Calculated properties

- Ca(AsF₃)(AsF₆)₂ (#19): r2SCAN arsenic 4s occupation number per atom 0.9, band center ε_4s − E_VBM of occupied As states -7.16 eV, arsenic 4p occupation number per atom 1.0, band center ε_4p − E_VBM of occupied As states -4.39 eV, fluorine 2p occupation number per atom 5.6, band center ε_2p − E_VBM of occupied F states -2.36 eV
- KAg₂GaF₆ (#14): r2SCAN potassium 3p occupation number per atom 6.0, band center ε_3p − E_VBM of occupied K states -11.41 eV, silver 4d occupation number per atom 10, band center ε_4d − E_VBM of occupied Ag states -0.73 eV, gallium 4s occupation number per atom 0.4, band center ε_4s − E_VBM of occupied Ga states -6.76 eV
- Ni₂CoGe (#139): r2SCAN nickel 3d occupation number per atom 8.9, occupied Ni 3d band centre relative to EF -2.19 eV, cobalt 3d occupation number per atom 7.8, occupied Co 3d band centre relative to EF -2.75 eV, germanium 4s occupation number per atom 1.5, occupied Ge 4s band centre relative to EF -10.00 eV
- TlInZrBr₆ (#163): r²SCAN+rVV10 zirconium 4d occupation number per atom 2.5, bromine 4p occupation number per atom 5.3, band center ε_4p − E_VBM of occupied Br states -2.47 eV